Computed values

tetragonal Ba2FeGe2O7 in #113 / r2SCAN+U / phonon cut-off frequency ν_max: 843 cm⁻¹ / ω_LO,max at Γ: 843 cm⁻¹ / average phonon wavenumber: 327 cm⁻¹ / equivalent Debye temperature for the first phonon frequency moment: 627 K / largest phonon DOS gap: 180 cm⁻¹ / zero-point vibrational energy (ZPVE): 60.8 meV per atom
monoclinic N2O3Ti3 in #8 / r²SCAN / phonon cut-off frequency ν_max: 864 cm⁻¹ / ω_LO,max at Γ: 864 cm⁻¹ / average phonon wavenumber: 408 cm⁻¹ / equivalent Debye temperature for the first phonon frequency moment: 782 K / largest phonon DOS gap: 0 cm⁻¹ / zero-point vibrational energy (ZPVE): 75.8 meV per atom
NaTi2(PO4)3 in R-3c / r²SCAN / phonon cut-off frequency ν_max: 1247 cm⁻¹ / ω_LO,max at Γ: 1247 cm⁻¹ / average phonon wavenumber: 488 cm⁻¹ / equivalent Debye temperature for the first phonon frequency moment: 937 K / largest phonon DOS gap: 301 cm⁻¹ / zero-point vibrational energy (ZPVE): 90.8 meV per atom
orthorhombic Cu2F5Ni in #63 / r2SCAN+U (remark: may be too low, without LO-TO splitting) / phonon cut-off frequency ν_max: 505 cm⁻¹
hexagonal C3GaNb4 in #194 / r²SCAN / phonon cut-off frequency ν_max: 658 cm⁻¹ / average phonon wavenumber: 345 cm⁻¹ / equivalent Debye temperature for the first phonon frequency moment: 662 K / largest phonon DOS gap: 213 cm⁻¹ / zero-point vibrational energy (ZPVE): 64.2 meV per atom / isochoric specific heat capacity (298 K): 0.323 kJ/(kg K)
BaYCuTe2Se in Cmcm / r2SCAN+rVV10 / phonon cut-off frequency ν_max: 214 cm⁻¹ / ω_LO,max at Γ: 214 cm⁻¹ / average phonon wavenumber: 111 cm⁻¹ / equivalent Debye temperature for the first phonon frequency moment: 212 K / largest phonon DOS gap: 0 cm⁻¹ / zero-point vibrational energy (ZPVE): 20.6 meV per atom
monoclinic GeO5SnSr in #15 / r²SCAN / phonon cut-off frequency ν_max: 844 cm⁻¹ / ω_LO,max at Γ: 840 cm⁻¹ / average phonon wavenumber: 363 cm⁻¹ / equivalent Debye temperature for the first phonon frequency moment: 697 K / largest phonon DOS gap: 110 cm⁻¹ / zero-point vibrational energy (ZPVE): 67.6 meV per atom
CsEr6CI12 in R-3 / r2SCAN+rVV10 (remark: may be too low, without LO-TO splitting) / phonon cut-off frequency ν_max: 294 cm⁻¹
CaCo2P2 in I4/mmm / r²SCAN / phonon cut-off frequency ν_max: 400 cm⁻¹ / average phonon wavenumber: 252 cm⁻¹ / equivalent Debye temperature for the first phonon frequency moment: 483 K / largest phonon DOS gap: 52 cm⁻¹ / zero-point vibrational energy (ZPVE): 46.8 meV per atom / isochoric specific heat capacity (298 K): 0.497 kJ/(kg K)
rhombohedral Ba6O18Sc2W3 in #166 / r²SCAN / phonon cut-off frequency ν_max: 864 cm⁻¹ / ω_LO,max at Γ: 864 cm⁻¹ / average phonon wavenumber: 315 cm⁻¹ / equivalent Debye temperature for the first phonon frequency moment: 604 K / largest phonon DOS gap: 27 cm⁻¹ / zero-point vibrational energy (ZPVE): 58.5 meV per atom
orthorhombic BC4NaO8 in #63 / r²SCAN / phonon cut-off frequency ν_max: 1883 cm⁻¹ / ω_LO,max at Γ: 1883 cm⁻¹ / average phonon wavenumber: 667 cm⁻¹ / equivalent Debye temperature for the first phonon frequency moment: 1280 K / largest phonon DOS gap: 388 cm⁻¹ / zero-point vibrational energy (ZPVE): 124.1 meV per atom
tetragonal Ba5OS4 in #79 / r2SCAN+rVV10 / phonon cut-off frequency ν_max: 314 cm⁻¹ / ω_LO,max at Γ: 307 cm⁻¹ / average phonon wavenumber: 138 cm⁻¹ / equivalent Debye temperature for the first phonon frequency moment: 264 K / largest phonon DOS gap: 11 cm⁻¹ / zero-point vibrational energy (ZPVE): 25.6 meV per atom
triclinic NaClO2·3H2O in #2 / r2SCAN+rVV10 / phonon cut-off frequency ν_max: 3641 cm⁻¹ / ω_LO,max at Γ: 3641 cm⁻¹ / average phonon wavenumber: 959 cm⁻¹ / equivalent Debye temperature for the first phonon frequency moment: 1840 K / largest phonon DOS gap: 1603 cm⁻¹ / zero-point vibrational energy (ZPVE): 178.4 meV per atom
triclinic F12NiSb2 in #2 / r2SCAN+U+rVV10 / phonon cut-off frequency ν_max: 725 cm⁻¹ / ω_LO,max at Γ: 725 cm⁻¹ / average phonon wavenumber: 315 cm⁻¹ / equivalent Debye temperature for the first phonon frequency moment: 605 K / largest phonon DOS gap: 115 cm⁻¹ / zero-point vibrational energy (ZPVE): 58.6 meV per atom
hexagonal Br3La / r2SCAN+rVV10 / phonon cut-off frequency ν_max: 189 cm⁻¹ / ω_LO,max at Γ: 189 cm⁻¹ / average phonon wavenumber: 109 cm⁻¹ / equivalent Debye temperature for the first phonon frequency moment: 209 K / largest phonon DOS gap: 0 cm⁻¹ / zero-point vibrational energy (ZPVE): 20.3 meV per atom
triclinic F7SbSr in #2 / r²SCAN / phonon cut-off frequency ν_max: 712 cm⁻¹ / ω_LO,max at Γ: 712 cm⁻¹ / average phonon wavenumber: 281 cm⁻¹ / equivalent Debye temperature for the first phonon frequency moment: 540 K / largest phonon DOS gap: 210 cm⁻¹ / zero-point vibrational energy (ZPVE): 52.3 meV per atom
trigonal F6Fr2Tc in #164 / r²SCAN / phonon cut-off frequency ν_max: 599 cm⁻¹ / ω_LO,max at Γ: 599 cm⁻¹ / average phonon wavenumber: 224 cm⁻¹ / equivalent Debye temperature for the first phonon frequency moment: 429 K / largest phonon DOS gap: 224 cm⁻¹ / zero-point vibrational energy (ZPVE): 41.6 meV per atom
Sr4SnSe5 in I4 / r2SCAN+rVV10 / phonon cut-off frequency ν_max: 201 cm⁻¹ / ω_LO,max at Γ: 201 cm⁻¹ / average phonon wavenumber: 114 cm⁻¹ / equivalent Debye temperature for the first phonon frequency moment: 218 K / largest phonon DOS gap: 0 cm⁻¹ / zero-point vibrational energy (ZPVE): 21.2 meV per atom
ZrAuIn in F-43m / r²SCAN / phonon cut-off frequency ν_max: 201 cm⁻¹ / ω_LO,max at Γ: 185 cm⁻¹ / average phonon wavenumber: 136 cm⁻¹ / equivalent Debye temperature for the first phonon frequency moment: 262 K / largest phonon DOS gap: 14 cm⁻¹ / zero-point vibrational energy (ZPVE): 25.4 meV per atom
rhombohedral CdS in #160 / r2SCAN+rVV10 / phonon cut-off frequency ν_max: 301 cm⁻¹ / average phonon wavenumber: 174 cm⁻¹ / equivalent Debye temperature for the first phonon frequency moment: 335 K / largest phonon DOS gap: 86 cm⁻¹ / zero-point vibrational energy (ZPVE): 32.4 meV per atom / isochoric specific heat capacity (298 K): 0.320 kJ/(kg K); vs lab value: CdS (wurtzite, P63mc): Debye temperature = 219 K (0 K)
trigonal CaGeO6W in #163 / r²SCAN / phonon cut-off frequency ν_max: 812 cm⁻¹ / average phonon wavenumber: 388 cm⁻¹ / equivalent Debye temperature for the first phonon frequency moment: 743 K / largest phonon DOS gap: 50 cm⁻¹ / zero-point vibrational energy (ZPVE): 72.1 meV per atom / isochoric specific heat capacity (298 K): 0.419 kJ/(kg K)
monoclinic La2LiO6Sb in #14 / r²SCAN / phonon cut-off frequency ν_max: 668 cm⁻¹ / ω_LO,max at Γ: 668 cm⁻¹ / average phonon wavenumber: 322 cm⁻¹ / equivalent Debye temperature for the first phonon frequency moment: 618 K / largest phonon DOS gap: 24 cm⁻¹ / zero-point vibrational energy (ZPVE): 59.9 meV per atom
monoclinic CuO4Se in #11 / r²SCAN / phonon cut-off frequency ν_max: 942 cm⁻¹ / ω_LO,max at Γ: 942 cm⁻¹ / average phonon wavenumber: 387 cm⁻¹ / equivalent Debye temperature for the first phonon frequency moment: 743 K / largest phonon DOS gap: 140 cm⁻¹ / zero-point vibrational energy (ZPVE): 72.1 meV per atom
orthorhombic AlClO in #59 / r2SCAN+rVV10 / phonon cut-off frequency ν_max: 822 cm⁻¹ / average phonon wavenumber: 376 cm⁻¹ / equivalent Debye temperature for the first phonon frequency moment: 721 K / largest phonon DOS gap: 0 cm⁻¹ / zero-point vibrational energy (ZPVE): 69.9 meV per atom / isochoric specific heat capacity (298 K): 0.716 kJ/(kg K)
NaSmCoWO6 in P21 / r2SCAN+U / phonon cut-off frequency ν_max: 883 cm⁻¹ / ω_LO,max at Γ: 880 cm⁻¹ / average phonon wavenumber: 335 cm⁻¹ / equivalent Debye temperature for the first phonon frequency moment: 642 K / largest phonon DOS gap: 19 cm⁻¹ / zero-point vibrational energy (ZPVE): 62.2 meV per atom
tetragonal BDyPt3 in #99 / r²SCAN / phonon cut-off frequency ν_max: 635 cm⁻¹ / average phonon wavenumber: 185 cm⁻¹ / equivalent Debye temperature for the first phonon frequency moment: 354 K / largest phonon DOS gap: 182 cm⁻¹ / zero-point vibrational energy (ZPVE): 34.3 meV per atom / isochoric specific heat capacity (298 K): 0.149 kJ/(kg K)
monoclinic Al2Cl8V in #15 / r2SCAN+U+rVV10 / phonon cut-off frequency ν_max: 574 cm⁻¹ / ω_LO,max at Γ: 574 cm⁻¹ / average phonon wavenumber: 218 cm⁻¹ / equivalent Debye temperature for the first phonon frequency moment: 417 K / largest phonon DOS gap: 91 cm⁻¹ / zero-point vibrational energy (ZPVE): 40.5 meV per atom
trigonal CoF6NiSr in #163 / r2SCAN+U / phonon cut-off frequency ν_max: 483 cm⁻¹ / ω_LO,max at Γ: 482 cm⁻¹ / average phonon wavenumber: 252 cm⁻¹ / equivalent Debye temperature for the first phonon frequency moment: 484 K / largest phonon DOS gap: 11 cm⁻¹ / zero-point vibrational energy (ZPVE): 46.9 meV per atom
monoclinic In2Li2S6Si in #9 / r²SCAN / phonon cut-off frequency ν_max: 581 cm⁻¹ / ω_LO,max at Γ: 575 cm⁻¹ / average phonon wavenumber: 240 cm⁻¹ / equivalent Debye temperature for the first phonon frequency moment: 460 K / largest phonon DOS gap: 101 cm⁻¹ / zero-point vibrational energy (ZPVE): 44.6 meV per atom
orthorhombic BiLiSr in #62 / r2SCAN+rVV10 / phonon cut-off frequency ν_max: 337 cm⁻¹ / ω_LO,max at Γ: 331 cm⁻¹ / average phonon wavenumber: 150 cm⁻¹ / equivalent Debye temperature for the first phonon frequency moment: 288 K / largest phonon DOS gap: 74 cm⁻¹ / zero-point vibrational energy (ZPVE): 27.9 meV per atom
tetragonal Ba2Cu2Eu2O11Ti2 in #123 / r²SCAN (remark: has imaginary modes; may be too low, without LO-TO splitting) / phonon cut-off frequency ν_max: 842 cm⁻¹
CrSO4·3H2O in Cc / r2SCAN+U / phonon cut-off frequency ν_max: 3607 cm⁻¹ / ω_LO,max at Γ: 3607 cm⁻¹ / average phonon wavenumber: 951 cm⁻¹ / equivalent Debye temperature for the first phonon frequency moment: 1825 K / largest phonon DOS gap: 1458 cm⁻¹ / zero-point vibrational energy (ZPVE): 176.9 meV per atom